Calculated properties

* Ta6CN5 (Amm2): PET-MAD-S 1.6 (machine-learned potential) cell volume 277.6 Å³, number of formula units Z 2
* Pm₃₂PN₃₁ (Cm): r2SCAN cell volume 2153 Å³, number of atoms in the cell 128, volume per atom 16.82 Å³
* CaCo₂Ge₂ (I4/mmm): SOGGA cell volume (10 atoms) 155.1 Å³, volume per atom 15.51 Å³
* BaMgAl₃ (I4̄m2): r2SCAN cell volume (Z = 2) 252.1 Å³
* MgY4Ni (F-43m): PBE cell volume (96 atoms) 2546 Å³, volume per atom 26.52 Å³
* GeO2 (Cc): r2SCAN cell volume 388.3 Å³, number of atoms in the cell 24
* Si₂CGe (Cm): PET-OMat-S (machine-learned potential) cell volume 242.6 Å³, number of atoms in the cell 16, volume per atom 15.16 Å³
* TiMoSi2 (Pmm2): SCAN cell volume (Z = 1) 57.65 Å³
* Pb2HfTiO6 (Pmm2): PBEsol (remark: doubtful) cell volume (10 atoms) 133.1 Å³
* CrSn₂O₆ (P4₂/mnm): r2SCAN+U+rVV10 cell volume (Z = 2) 200.2 Å³
* Sr3V2O8 (R-3m): LDA cell volume (hexagonal axes) 520.3 Å³, number of formula units Z 3
* Cs₂TlFeF₆ (Fm3̄m): PBEsol cell volume 764.7 Å³, number of atoms in the cell 40
* Ag₂SnSe₃ (Cmc2₁): r2SCAN+rVV10 cell volume 656.6 Å³, number of atoms in the cell 24
* CuInTe₂ (P3m1): PET-MAD-S 1.6 (machine-learned potential) cell volume 120.9 Å³, number of formula units Z 1
* MgZr3O (Cmcm): r2SCAN cell volume 370.2 Å³, number of atoms in the cell 20, volume per atom 18.51 Å³
* KNaCd₂Sb₂ (P3̄m1): PBEsol cell volume 174.6 Å³, number of atoms in the cell 6
* Ga3Al2N2P3 (Cm): r2SCAN cell volume 320.8 Å³, number of formula units Z 2
* HfZrTi₂V₂Ru₂ (P4̄m2): PET-OMat-S (machine-learned potential) cell volume 132.7 Å³, number of atoms in the cell 8
* BaAg₂Sn₂ (I4/mmm): PBEsol cell volume 260.1 Å³, number of atoms in the cell 10
* MnFe6Ni (Pmm2): PET-OMat-S (machine-learned potential) cell volume 91.59 Å³, number of formula units Z 1, volume per atom 11.45 Å³
* Li₂PaNpO₆ (R3̄): r2SCAN cell volume (hexagonal axes, Z = 3) 387.6 Å³
* Co₆SnGeSi (P6̄): PBE cell volume 115.5 Å³, number of formula units Z 1
* ZnInAlSe2S2 (C2): LDA cell volume (14 atoms) 320.5 Å³, volume per atom 22.89 Å³
* TiTaCo₃Ag (R3m): EAM (force field) cell volume (hexagonal axes) 258.4 Å³, number of atoms in the cell 18
* CdMg₃Te₄ (Pmm2): PET-OMat-S (machine-learned potential) cell volume 279.9 Å³, number of formula units Z 1
* antiperovskite Li₃SeF: r2SCAN+rVV10 cell volume 61.45 Å³, number of atoms in the cell 5, volume per atom 12.29 Å³
* Cd₆S₃Se₂Te (P4/mmm): PBE cell volume 278.4 Å³, number of atoms in the cell 12
* Na₆CdSn₂ (C2/m): PET-MAD-S 1.6 (machine-learned potential) cell volume 518.4 Å³, number of atoms in the cell 18
* BaSrAgP (F-43m): r2SCAN cell volume 465.8 Å³, number of formula units Z 4
* CaMgAgLa (F-43m): r2SCAN cell volume (Z = 4) 456.9 Å³
* YAuO (P4/nmm): r2SCAN cell volume (6 atoms) 106.9 Å³
* Ga₂TeSe (P6̄m2): rVV10 cell volume 228.1 Å³, number of formula units Z 2, volume per atom 28.52 Å³